DFT results

At the r2SCAN+U level, KEuMnO3 (Cmcm) shows an energy above hull of 137 meV/atom and a density of 4.60 g/cm³.